{"formula": "BaMgO2", "sg": "P3_121", "xc": "r²SCAN", "rms vibrational amplitude of barium in the c direction at 298 K [angstrom]": 0.088, "rms vibrational amplitude of barium in a direction perpendicular to c at 298 K [angstrom]": 0.092, "rms vibrational amplitude of magnesium in the c direction at 298 K [angstrom]": 0.078, "rms vibrational amplitude of magnesium in a direction perpendicular to c at 298 K [angstrom]": 0.078, "rms vibrational amplitude of oxygen in the c direction at 298 K [angstrom]": 0.100, "rms vibrational amplitude of oxygen in a direction perpendicular to c at 298 K [angstrom]": 0.102}
{"formula": "Zn2CoWO6", "sg": "R3", "xc": "r²SCAN+U", "rms vibrational amplitude of oxygen in the c direction at 298 K [angstrom]": 0.091, "rms vibrational amplitude of oxygen in a direction perpendicular to c at 298 K [angstrom]": 0.079}
{"formula": "Cs6PbS4", "sg": "P63mc", "xc": "r²SCAN+rVV10", "rms vibrational amplitude of cesium in the c direction at 298 K [angstrom]": 0.204, "rms vibrational amplitude of cesium in a direction perpendicular to c at 298 K [angstrom]": 0.180, "rms vibrational amplitude of lead in the c direction at 298 K [angstrom]": 0.167, "rms vibrational amplitude of lead in a direction perpendicular to c at 298 K [angstrom]": 0.137, "rms vibrational amplitude of sulfur in the c direction at 298 K [angstrom]": 0.198, "rms vibrational amplitude of sulfur in a direction perpendicular to c at 298 K [angstrom]": 0.175}
{"formula": "Mg2FeAsO6", "sg": "R3", "xc": "r²SCAN+U", "rms vibrational amplitude of oxygen in the c direction at 298 K [angstrom]": 0.070, "rms vibrational amplitude of oxygen in a direction perpendicular to c at 298 K [angstrom]": 0.066}
{"formula": "Ca2MnAs2", "sg": "Ibam", "xc": "r²SCAN", "RMS atomic displacement (As, a axis, 298 K) [angstrom]": 0.111, "square root of the b-axis mean-square displacement of As at 298 K [angstrom]": 0.097, "rms vibrational amplitude of arsenic in the c direction at 298 K [angstrom]": 0.088}
{"formula": "Cu3GeO4", "sg": "Pmn2_1", "xc": "r²SCAN", "RMS atomic displacement (O, a axis, 298 K) [angstrom]": 0.090, "square root of the b-axis mean-square displacement of O at 298 K [angstrom]": 0.091, "rms vibrational amplitude of oxygen in the c direction at 298 K [angstrom]": 0.125}
{"formula": "La3Re2O10", "sg": "C2/m", "xc": "r²SCAN", "RMS atomic displacement (O, a axis, 298 K) [angstrom]": 0.090, "square root of the b-axis mean-square displacement of O at 298 K [angstrom]": 0.087, "rms vibrational amplitude of oxygen in the c direction at 298 K [angstrom]": 0.089}
{"formula": "BaMg2S3", "sg": "Immm", "xc": "r²SCAN", "RMS atomic displacement (Ba, a axis, 298 K) [angstrom]": 0.100, "square root of the b-axis mean-square displacement of Ba at 298 K [angstrom]": 0.120, "rms vibrational amplitude of barium in the c direction at 298 K [angstrom]": 0.108, "RMS atomic displacement (Mg, a axis, 298 K) [angstrom]": 0.101, "square root of the b-axis mean-square displacement of Mg at 298 K [angstrom]": 0.101, "rms vibrational amplitude of magnesium in the c direction at 298 K [angstrom]": 0.091}
{"formula": "ZrFeSi", "sg": "Pnma", "xc": "r²SCAN", "RMS atomic displacement (Zr, a axis, 298 K) [angstrom]": 0.060, "square root of the b-axis mean-square displacement of Zr at 298 K [angstrom]": 0.059, "rms vibrational amplitude of zirconium in the c direction at 298 K [angstrom]": 0.060, "RMS atomic displacement (Fe, a axis, 298 K) [angstrom]": 0.066, "square root of the b-axis mean-square displacement of Fe at 298 K [angstrom]": 0.074, "rms vibrational amplitude of iron in the c direction at 298 K [angstrom]": 0.063}
{"formula": "LaV3O9", "sg": "P2_1/m", "xc": "r²SCAN", "RMS atomic displacement (La, a axis, 298 K) [angstrom]": 0.086, "square root of the b-axis mean-square displacement of La at 298 K [angstrom]": 0.116, "rms vibrational amplitude of lanthanum in the c direction at 298 K [angstrom]": 0.080, "RMS atomic displacement (V, a axis, 298 K) [angstrom]": 0.090, "square root of the b-axis mean-square displacement of V at 298 K [angstrom]": 0.080, "rms vibrational amplitude of vanadium in the c direction at 298 K [angstrom]": 0.075}
{"formula": "Ir2S3", "sg": "R-3c", "xc": "r²SCAN", "rms vibrational amplitude of iridium in the c direction at 298 K [angstrom]": 0.054, "rms vibrational amplitude of iridium in a direction perpendicular to c at 298 K [angstrom]": 0.051, "rms vibrational amplitude of sulfur in the c direction at 298 K [angstrom]": 0.061, "rms vibrational amplitude of sulfur in a direction perpendicular to c at 298 K [angstrom]": 0.057}
{"formula": "HgZnTe2", "sg": "Pmn21", "xc": "r²SCAN+rVV10", "RMS atomic displacement (Hg, a axis, 298 K) [angstrom]": 0.206, "square root of the b-axis mean-square displacement of Hg at 298 K [angstrom]": 0.190, "rms vibrational amplitude of mercury in the c direction at 298 K [angstrom]": 0.211, "RMS atomic displacement (Zn, a axis, 298 K) [angstrom]": 0.148, "square root of the b-axis mean-square displacement of Zn at 298 K [angstrom]": 0.154, "rms vibrational amplitude of zinc in the c direction at 298 K [angstrom]": 0.140}
{"formula": "6H hexagonal perovskite Ba3Cr2MoO9", "xc": "r²SCAN+U", "rms vibrational amplitude of oxygen in the c direction at 298 K [angstrom]": 0.077, "rms vibrational amplitude of oxygen in a direction perpendicular to c at 298 K [angstrom]": 0.077}
{"formula": "Sc4InN3", "sg": "P6_3/mmc", "xc": "r²SCAN", "rms vibrational amplitude of scandium in the c direction at 298 K [angstrom]": 0.059, "rms vibrational amplitude of scandium in a direction perpendicular to c at 298 K [angstrom]": 0.059, "rms vibrational amplitude of indium in the c direction at 298 K [angstrom]": 0.069, "rms vibrational amplitude of indium in a direction perpendicular to c at 298 K [angstrom]": 0.093, "rms vibrational amplitude of nitrogen in the c direction at 298 K [angstrom]": 0.067, "rms vibrational amplitude of nitrogen in a direction perpendicular to c at 298 K [angstrom]": 0.063}
{"formula": "NiO2", "sg": "P6_3mc", "xc": "r²SCAN+U+rVV10", "rms vibrational amplitude of nickel in the c direction at 298 K [angstrom]": 0.109, "rms vibrational amplitude of nickel in a direction perpendicular to c at 298 K [angstrom]": 0.049, "rms vibrational amplitude of oxygen in the c direction at 298 K [angstrom]": 0.112, "rms vibrational amplitude of oxygen in a direction perpendicular to c at 298 K [angstrom]": 0.066}
{"formula": "Sr2Pd3O8", "sg": "C2/m", "xc": "r²SCAN", "RMS atomic displacement (O, a axis, 298 K) [angstrom]": 0.088, "square root of the b-axis mean-square displacement of O at 298 K [angstrom]": 0.085, "rms vibrational amplitude of oxygen in the c direction at 298 K [angstrom]": 0.087}
{"formula": "Bi3GaS6", "sg": "Cmc2_1", "xc": "r²SCAN+rVV10", "RMS atomic displacement (Bi, a axis, 298 K) [angstrom]": 0.132, "square root of the b-axis mean-square displacement of Bi at 298 K [angstrom]": 0.134, "rms vibrational amplitude of bismuth in the c direction at 298 K [angstrom]": 0.119, "RMS atomic displacement (Ga, a axis, 298 K) [angstrom]": 0.115, "square root of the b-axis mean-square displacement of Ga at 298 K [angstrom]": 0.106, "rms vibrational amplitude of gallium in the c direction at 298 K [angstrom]": 0.092}
{"formula": "Li3VO4", "sg": "Pmn21", "xc": "r²SCAN", "RMS atomic displacement (Li, a axis, 298 K) [angstrom]": 0.107, "square root of the b-axis mean-square displacement of Li at 298 K [angstrom]": 0.108, "rms vibrational amplitude of lithium in the c direction at 298 K [angstrom]": 0.120, "RMS atomic displacement (V, a axis, 298 K) [angstrom]": 0.073, "square root of the b-axis mean-square displacement of V at 298 K [angstrom]": 0.074, "rms vibrational amplitude of vanadium in the c direction at 298 K [angstrom]": 0.084}
{"formula": "Rb2MnP2S6", "sg": "P21/c", "xc": "r²SCAN+rVV10", "RMS atomic displacement (P, a axis, 298 K) [angstrom]": 0.103, "square root of the b-axis mean-square displacement of P at 298 K [angstrom]": 0.123, "rms vibrational amplitude of phosphorus in the c direction at 298 K [angstrom]": 0.120, "RMS atomic displacement (S, a axis, 298 K) [angstrom]": 0.123, "square root of the b-axis mean-square displacement of S at 298 K [angstrom]": 0.154, "rms vibrational amplitude of sulfur in the c direction at 298 K [angstrom]": 0.149}
{"formula": "arsenopyrite-type RhP2", "xc": "r²SCAN", "RMS atomic displacement (Rh, a axis, 298 K) [angstrom]": 0.050, "square root of the b-axis mean-square displacement of Rh at 298 K [angstrom]": 0.049, "rms vibrational amplitude of rhodium in the c direction at 298 K [angstrom]": 0.050, "RMS atomic displacement (P, a axis, 298 K) [angstrom]": 0.060, "square root of the b-axis mean-square displacement of P at 298 K [angstrom]": 0.057, "rms vibrational amplitude of phosphorus in the c direction at 298 K [angstrom]": 0.059}
{"formula": "Ca3MgMnO6", "sg": "R-3c", "xc": "r²SCAN+U", "rms vibrational amplitude of calcium in the c direction at 298 K [angstrom]": 0.072, "rms vibrational amplitude of calcium in a direction perpendicular to c at 298 K [angstrom]": 0.073, "rms vibrational amplitude of magnesium in the c direction at 298 K [angstrom]": 0.061, "rms vibrational amplitude of magnesium in a direction perpendicular to c at 298 K [angstrom]": 0.077, "rms vibrational amplitude of manganese in the c direction at 298 K [angstrom]": 0.052, "rms vibrational amplitude of manganese in a direction perpendicular to c at 298 K [angstrom]": 0.056}